First-principles data

We ran evGW0@PBEsol on GeClI (Pnma) (on the lattice of SnClI) and found that its computed band gap is 3.43 eV. When orthorhombic In3Te4Br (Pna21, #33) is calculated with r2SCAN+rVV10, the formation energy is -0.52 eV/atom. When CePdBi (F-43m) is calculated with r2SCAN+rVV10 and HSE06 (remark: signs depend on the cell's orientation), the piezoelectric strain coefficient (d14) is 4.8 pC/N. We ran r2SCAN+rVV10 on monoclinic ScGa2Br5 (C2/c, #15) and found that its volume is 28.8 Å³/atom.